Computed values

[r²SCAN] TaW4Mo [Cmm2]: volume of the conventional unit cell (12 atoms) = 193.7 Å³
[r²SCAN] LaMg2GaO5 [P-1]: conventional cell volume (Z = 8) = 846.0 Å³
[r²SCAN] Ca2Pt7HgP3 [I-4m2]: conventional cell volume = 446.9 Å³, number of atoms in the cell = 26
[DFT-LDA] Mg3Ca [Fm-3m]: volume of the unit cell (16 atoms) = 389.4 Å³, volume per atom = 24.34 Å³
[r2SCAN+rVV10] Cs3Tl2Cl9 [P-3m1]: unit cell volume = 424.2 Å³, number of atoms in the cell = 14
[rev-vdW-DF2] Sn4SSe3 [Pm]: conventional cell volume = 214.3 Å³, number of atoms in the cell = 8
[r²SCAN] Li2SrSiO4 [I-42m]: unit cell volume (Z = 2) = 177.8 Å³
[GGA-PBEsol] Sc3YN [Pm-3m]: unit cell volume (5 atoms) = 96.07 Å³
[LAK] AuAlSe2 [P-3m1]: cell volume V (4 atoms) = 85.35 Å³
[r²SCAN] Pd6Au5In [Immm]: unit cell volume (Z = 2) = 392.6 Å³
[GFN1-xTB (tight binding)] CaTi2O5 [C2]: unit-cell volume = 462.4 Å³, number of atoms in the cell = 48
[GGA-PBEsol] Co5Al4Si [P4/mmm]: unit cell volume (Z = 1) = 110.8 Å³
[PET-OMAD-S (machine-learned potential)] Hf2S [P63/mmc]: unit-cell volume (Z = 2) = 113.3 Å³
[DFT-LDA] CaZnCdTeO6 [R3]: unit-cell volume (hexagonal axes, Z = 3) = 356.7 Å³, volume per atom = 11.89 Å³
[r2SCAN+rVV10] HfAl2Ge [I4/mmm]: unit-cell volume (Z = 2) = 134.2 Å³, volume per atom = 16.77 Å³
[r²SCAN] Y(CO3)F [P-62m]: conventional cell volume = 194.6 Å³, number of atoms in the cell = 18
[GGA-PBEsol] GdPtSn2 [P4/mmm]: conventional cell volume = 85.85 Å³, number of formula units Z = 1
[GGA-PBEsol] YAu2Ga2 [P4/nmm]: unit cell volume = 191.9 Å³, number of atoms in the cell = 10
[GGA-PBEsol] AuAg2Cd [Fm-3m]: cell volume (16 atoms) = 278.8 Å³
[GGA-PBEsol] Fe3AgAl2B3 [Cmcm]: unit cell volume = 362.5 Å³, number of atoms in the cell = 36, volume per atom = 10.07 Å³
[r²SCAN] La2PtAs2 [P6_3/mmc]: cell volume V = 254.5 Å³, number of atoms in the cell = 10
[GGA-PBEsol] LaPt3Al2 [P6/mmm]: unit-cell volume (6 atoms) = 107.1 Å³
[r2SCAN+rVV10] Ba2NiSb2 [Ibam]: unit-cell volume (20 atoms) = 670.2 Å³, volume per atom = 33.51 Å³
[r²SCAN] spinel MgRh2O4 [Fd-3m]: unit cell volume = 624.4 Å³, number of formula units Z = 8